Computed values

zinc arsenate (Zn3(AsO4)2) [P21/c, #14] by HSE06 hybrid DFT → volume of the conventional unit cell 351.3 Å³, number of atoms in the cell 26
chalcopyrite magnesium germanium phosphide by MACE-MPA-0 (machine-learned potential) → cell volume 357.1 Å³, number of atoms in the cell 16
NaPbIrH6 [P3m1] by r2SCAN meta-GGA → cell volume 106.1 Å³, number of atoms in the cell 9, volume per atom 11.79 Å³
Ag1 As2 Ga3 Se2 [C2, #5] by r2SCAN meta-GGA → unit cell volume 381.9 Å³, number of formula units Z 2
Ca1 In1 S1 Se1 [R3m, #160] by PET-MAD-S 1.6 (machine-learned potential) → cell volume (hexagonal axes, 12 atoms) 296.8 Å³, volume per atom 24.73 Å³
magnesium silicon nitride (MgSiN2) [P-6m2, #187] by PBE+D3(BJ) → volume of the unit cell (Z = 1) 51.57 Å³
Ge2 O1 S1 Zr2 [P4mm, #99] by DFT (PBE) → cell volume 98.20 Å³, number of formula units Z 1
B2 nickel monoaluminide by DFT (PBEsol) → volume of the conventional unit cell 23.55 Å³, number of formula units Z 1